First-principles data

We ran r2SCAN on GdScV₂O₈ (space group I4̄m2, tetragonal) and found that its magnetisation is 0.53 T. When Sc₄NiGe₃ (space group Pmm2, orthorhombic) is calculated with r2SCAN, the mean interband ε2 from 800 to 2500 nm is 34. When the V_In-V_As associate in CuAu-type InGaAs₂ (alloy in an ordered configuration) is calculated with HSE06 (remark: v_In can rearrange into a lower defect), the binding energy (positive if they attract) (Fermi level at the valence band's top) is 1.66 eV, the binding energy (positive if they attract) (Fermi level at mid-gap) is 1.63 eV, the binding energy (positive if they attract) (Fermi level at the conduction band's bottom) is 1.46 eV and the binding energy (positive if they attract) (between neutral defects) is 2.19 eV. We ran r2SCAN on c-sodium thioantimonate and found that its electronic permittivity is 4.36, its ionic permittivity is 10.3, its refractive index is 2.09, its birefringence is 0.000, its reflectance below the gap is 0.124 and its electronic polarisability is 23.3 Å³ per formula unit.